Computed values

Ga3AgAs2Se2 in P-4m2, tetragonal, F(Se) center, Δμ at the growth limit of lowest defect ΔHf
functional: r2SCAN with HSE06 band edges
E_form at the VBM (q = +1): 0.98 eV
E_form at the VBM (q = -1): 1.92 eV

GaAg5Sr6 in Immm, orthorhombic
functional: DFT-r2SCAN
NN Sr–Ga separation: 3.34 angstrom
NN Sr–Ag separation: 3.36 angstrom

KMgCl3 in Pnma
functional: DFT-r2SCAN
K 3p orbital occupancy per atom: 6.0
potassium 3p band centre (filled states only, valence band top at zero): -11.13 eV
Cl 3p orbital occupancy per atom: 5.8
chlorine 3p band centre (filled states only, valence band top at zero): -1.24 eV

Ga2Se3S2 in Cm
functional: r2SCAN+D3(BJ)
crystal density: 4.464 g/cm^3
average distance from each atom to its closest neighbor: 2.381 angstrom
a-axis lattice constant: 12.32 angstrom
b-axis lattice constant: 3.668 angstrom
unit-cell parameter c: 8.943 angstrom
cell angle beta (conventional cell): 125.8 degrees

Ba3B6O13H2 in Pc, monoclinic
functional: DFT-r2SCAN
remark: signs depend on the cell's orientation
e11: -0.07 C/m²
e12: -0.18 C/m²
e13: -0.01 C/m²
e15: 0.23 C/m²
e24: 0.07 C/m²
e26: 0.00 C/m²

NbGe2 in P6222
functional: DFT-r2SCAN
remark: without LO-TO splitting
maximum zone-center phonon frequency (no LO-TO splitting): 260 cm^-1

FeSrO2I in C2/m, monoclinic
functional: DFT-HSE06
calculated Eg: 2.6 eV

trigonal Te, Li(i)^× center, calculated in a cell of 27 atoms
functional: DFT-PBEsol
largest displacement magnitude among host-lattice atoms: 0.207 angstrom